Calculated properties

With SCAN, we obtain for LaSn2TaO6 (space group Fm-3m) a hole conductivity effective mass (directional harmonic mean) of 0.472 mₑ and an optical transition energy (median) of 4.681 eV.